* In4Sn4Bi3 (P-1): r2SCAN+rVV10 plasma energy 7.22 eV, rms Fermi velocity ⟨v_F²⟩^(1/2) 10.8 ×10⁵ m/s, ρ0λ product 10.8 ×10⁻¹⁶ Ω m², minimum plasma frequency 7.02 eV, ħω_p (max) 7.50 eV, ρ × λ (best axis) 9.82 ×10⁻¹⁶ Ω m²
* C24H22Na2O12P4 (P-1): r2SCAN+rVV10 conduction-band effective mass at 2° from the a axis 2.0 mₑ
* Ag1 F4 Ni1 (Cmmm): r2SCAN+U Im ε_inter at ħω = 0.5 eV 5.9, Im ε_inter at ħω = 0.75 eV 4.1, Im ε_inter at ħω = 1 eV 0.50, Im ε_inter at ħω = 1.25 eV 0.16, Im ε_inter at ħω = 1.5 eV 2.7, Im ε_inter at ħω = 2 eV 1.6
* Ga5 Hf1 Rh6 (Cmmm): r²SCAN L* 74, CIELAB a* 0.00, CIE 1976 b* coordinate -1, chroma C* 1
* C30H28Co2N6O10 (P-1): r2SCAN+rVV10 band gap pressure coefficient -9.8 meV/GPa, theoretical volumetric deformation potential of the energy gap 0.22 eV, theoretical dE_g^dir/d ln V 0.21 eV, d ln μ/d ln V of the magnetic moment μ -0.03, bulk modulus 22.1 GPa
* Ba5 F2 Ga6 (P-3c1): r²SCAN distance to the convex hull 0.0 meV atom⁻¹, energy of cohesion 3.63 eV atom⁻¹, mass density 4.98 g/cm³
* Ga1 O6 Sb1 Zr1 (P42nm), T = 600 K: r²SCAN 50% thermal conductivity accumulation frequency 81 cm-1, 90% thermal conductivity accumulation frequency 244 cm-1
* Rh2Zn3Sn2 (P63/mmc): r²SCAN formation energy per atom -0.30 eV atom⁻¹
* Au10 Co2 In1 Sn3 (Cm), spin-restricted: HSE (remark: doubtful: it relaxed to a cell whose proportions differ from the given one's by over 8%) density of electronic states g(E) within roughly 0.4 eV on either side of the Fermi level 0.347 states/eV per atom, total energy with respect to the ferromagnetically initialised solution 1854 meV per Co atom
* LaMnSbO6 (P312), (2-1-12) surface: r²SCAN γ_surf 1.17 J m⁻²
* Bi2 Li1 Rb1 Se4 (Cmcm): r2SCAN+rVV10 Rb 4p PDOS per atom integrated over occupied states 6.0, occupied Rb 4p band centre relative to the VBM -10.41 eV, Bi 6s PDOS per atom integrated over occupied states 2.0, occupied Bi 6s band centre relative to the VBM -10.19 eV, Bi 6p PDOS per atom integrated over occupied states 2.3, Se 4p PDOS per atom integrated over occupied states 4.8
* La2 Zn1 (I4/mmm): r²SCAN unscreened Drude plasma frequency ħω_p 4.02 eV, minimum unscreened plasma energy over polarizations 3.51 eV, energy of the lowest plasmon mode 11.15 eV, −ε′/ε″ (633 nm) 0.20, αs (opaque sample) 36 %, fraction of daylight transmitted by a 10-nm-thick film 19 %